We ran r2SCAN on the niobium copper silicide NbCuSi2 (P4/nmm) and found that its unscreened plasma energy of free electrons is 2.23 eV, its least unscreened plasma energy over polarisations is 2.11 eV, its lowest plasmon is 20.38 eV, its sunlight absorbed by an opaque piece is 48 %, its daylight through a 10 nm film is 16 % and its width of hyperbolic range is 0.00 eV.
When CsAgMoCl6 (P312) is calculated with r²SCAN+U+rVV10, the other spins edge below the valence band top is 0.19 eV and the other spins edge above the conduction band bottom is 1.70 eV.
We ran MEAM (force field) on the Pd-Cu compound Pd3Cu7 (C2/m) (remark: without LO-TO splitting) and found that its highest zone-center phonon is 213 cm-1.
We ran r2SCAN on Ho2OSeF2 (P6_3/m) and found that its hole mass (in the ab plane) is 19 m_e and its hole mass (along c) is 0.37 m_e.
We ran PET-OMat-S (machine-learned potential) on In4N2PBi (P3m1) and found that its lowest optical phonon at the zone centre (negative if imaginary) is 24.28 cm⁻¹.
When a substitutional aluminum impurity at the hafnium site (Al_Hf) in barium hafnium oxide Ba3Hf2O7 (I4/mmm) is calculated with HSE06 (remark: further charges may be stable), the transition level above valence band (0/-1) is 0.80 eV and the transition level below conduction band (0/-1) is 4.38 eV.
When Re3MnC (P63mc) (double counting: fixed, bands: r2scan, kelvin: 600) is calculated with r²SCAN+DMFT at 600 K with a fixed double counting, paramagnetic, the paramagnet's gap by DMFT is 0.0 eV, the lasting local moment by DMFT is 1.25 μB and the instantaneous local moment by DMFT is 2.46 μB.
When C6H14N2 (P2_1/c) (biaxial ε_∥ = +2.25%, (001) plane) is calculated with r²SCAN+D3(BJ), the electron effective mass is 1.38 m_e.